DFT results

Crystal & Symmetry & Functional & Result \\
\hline
tetragonal Eu$_{2}$HgSeTe$_{2}$ & I4/mmm & r2SCAN & conventional cell volume (Z = 2) 383.6 Å³; volume per atom 31.97 Å³ \\
In2SeS & P3m1 & optB86b-vdW & volume of the unit cell (4 atoms) 129.7 Å³ \\
C17H15NO4 & P1 & rVV10 & volume of the conventional unit cell 341.9 Å³; number of atoms in the cell 37; volume per atom 9.241 Å³ \\
tetragonal GaAl$_{2}$NP$_{2}$ & I$\bar{4}$m2 & PBE & unit cell volume 200.9 Å³; number of atoms in the cell 12; volume per atom 16.74 Å³ \\
B1 LaSe & - & r2SCAN & cell volume V (Z = 4) 227.3 Å³ \\
orthorhombic Li$_{4}$SrBr$_{6}$ & Cmcm & r2SCAN & unit cell volume (Z = 4) 1046 Å³; volume per atom 23.78 Å³ \\
monoclinic Mn(O$_{2}$)(OH)$_{2}$·2H$_{2}$O & P2$_{1}$/c & r2SCAN+U+rVV10 & unit cell volume 201.5 Å³; number of formula units Z 2; volume per atom 7.750 Å³ \\
orthorhombic In$_{2}$Te$_{3}$ & Imm2 & AM05 & unit cell volume 364.0 Å³; number of atoms in the cell 10 \\
orthorhombic Al$_{4}$PAs$_{2}$Sb & Pmm2 & MACE-MPA-0 (machine-learned potential) & volume of the unit cell 191.9 Å³; number of formula units Z 1 \\
Sn2GePb & I-42d & PBEsol & cell volume V 523.8 Å³; number of formula units Z 4 \\
tetragonal CaZrPt$_{6}$B & P4mm & PET-OMat-S (machine-learned potential) & conventional cell volume (Z = 1) 146.8 Å³ \\
orthorhombic W$_{10}$Ge$_{10}$Si$_{9}$ & Amm2 & r2SCAN & unit-cell volume (58 atoms) 871.7 Å³ \\